DFT results

amorphous Nb80Ti20 oxide by r2SCAN+rVV10 (remark: a learned potential made the glass) => avg. CN of cations 5.628, mean bond length ⟨d⟩ 1.955 Å, energy of formation ΔEf -2.916 eV/atom